First-principles data

With r2SCAN shifted to the HSE06 gap, we obtain for Na2ZrTeS2 in C2/m a long-wavelength refractive index of 2.55, an ε_inf of 6.50, an index of refraction at 589 nm of 3.06, a zero-frequency electronic birefringence Δn(0) of 0.231, a birefringence at a wavelength of 589 nm of 0.342 and an absorption threshold for vertical transitions at α = 1 μm⁻¹ of 2.04 eV.

With DFT-r2SCAN, we obtain for ScTaCoRu in #99 an orbital-resolved DOS at EF for Sc 3d (eV⁻¹ per Sc atom) of 0.37, an orbital-resolved DOS at EF for Ta 5d (eV⁻¹ per Ta atom) of 0.72, an orbital-resolved DOS at EF for Co 3d (eV⁻¹ per Co atom) of 0.26 and an orbital-resolved DOS at EF for Ru 4d (eV⁻¹ per Ru atom) of 0.24.

With DFT-r2SCAN, we obtain for Zr2Cr30P19 in #174 a second-order elastic constant C11 of 229 GPa, a second-order elastic constant C12 of 29.0 GPa, a second-order elastic constant C13 of 67.4 GPa, a second-order elastic constant C33 of 251 GPa and a second-order elastic constant C44 of 118 GPa.

With DFT-HSE06, we obtain for the O 1s core level of wolframite-type GaTaO4 in #13 a VBM-referenced binding energy (BE) of 526.62 eV.

Calculations on MgAsS3 in #12 (at a temperature of 300 K) with r2SCAN+rVV10 yield a frequency below which phonons contribute 50% of κL in 100 nm grains of 65 cm^-1 and a frequency below which phonons contribute 90% of κL in 100 nm grains of 161 cm^-1.

With DFT-r2SCAN, we obtain for KPd5As3 in #63 a ρ_calc of 7.84 g cm⁻³, an energy above the convex hull of competing phases of -19 meV atom⁻¹, an energy of cohesion of 3.81 eV atom⁻¹ and a total density of states (TDOS) at EF of 0.44 per eV per atom.

Calculations on CaBi2TeO8 in #65 with DFT-r2SCAN yield a shear modulus μ of 57.9 GPa, a Young's modulus of elasticity of 152 GPa, a negative ratio of transverse to axial strain of 0.31, a ρ_calc of 6.94 g cm⁻³, a bulk modulus of elasticity of 133 GPa and an A^U of 1.8.

Calculations on Zr3Ti3Au2 in Pmm2 with DFT-r2SCAN yield a volume dependence of the magnetic moment, ∂ln m/∂ln V of 3.49 and a bulk modulus of elasticity of 129 GPa.

Calculations on Ta2FeCo in #38 with DFT-r2SCAN yield a ⟨μ_spin(Fe)⟩ within atomic spheres of 0.55 μB and a ⟨μ_spin(Co)⟩ within atomic spheres of 0.65 μB.

With r2SCAN+rVV10, we obtain for glassy Si-N-O (33 at.% N and 9 at.% O, balance Si, 2.595 g/cc) (remark: a learned potential made the glass) a harmonic specific heat at 100 K of 0.221 J/(g K), a harmonic specific heat at 150 K of 0.382 J/(g K), a harmonic specific heat at 200 K of 0.518 J/(g K), a harmonic specific heat at 250 K of 0.629 J/(g K), a harmonic specific heat at 300 K of 0.717 J/(g K) and a harmonic specific heat at 400 K of 0.842 J/(g K).

With r2SCAN+rVV10, we obtain for Y6Bi2SbTe3 in C2/m a band center ε_5s − EF of occupied Sb states of -10.09 eV, a Sb 5p orbital occupancy per atom of 3.9, a band center ε_5p − EF of occupied Sb states of -3.17 eV, a Te 5s orbital occupancy per atom of 1.6, a band center ε_5s − EF of occupied Te states of -12.83 eV and a Te 5p orbital occupancy per atom of 4.6.

With DFT-r2SCAN, we obtain for CaTaIr2Al in I-4m2 an EPC constant λ of 0.50, a percentage of the electron-phonon coupling constant λ from the three lowest branches of 49 %, a superconducting Tc of 0.86 K, a superconducting Tc from anisotropic theory of 1.0 K, a McMillan superconducting critical temperature of 1.0 K and a Tc^AD of 1.1 K.